Simulation summary

## Mn2CoPd9 (space group P4/mmm)
r²SCAN results
formation enthalpy: -0.24 eV per atom

## Rb2KUF6 (space group P2_1/c)
r2SCAN+U results
formation enthalpy: -3.34 eV per atom